Computed values

compound & space group & functional & volume of the unit cell (Z = 2) [Å³] & volume per atom [Å³] \\
\hline
K$_{2}$CuAgHf$_{2}$Se$_{6}$ & Amm2 & DFT-PBEsol & 573.2 & 23.88 \\